We ran r2SCAN+rVV10 on the strontium indium germanide Sr$_{2}$InGe (No. 38) and found that its spin polarization P of the electric current (P < 0 for minority spin) is 0.0 %, its root-mean-square Fermi speed ⟨v_F²⟩^(1/2) is 4.70 10⁵ m/s, its lowest plasma frequency ω$_{p}$ along any direction is 0.79 eV, its ρλ product is 47.3 10⁻¹⁶ Ω m², its ρλ figure of merit along the optimum axis is 18.8 10⁻¹⁶ Ω m² and its resistivity–mean free path product along the least favorable axis is 341.1 10⁻¹⁶ Ω m².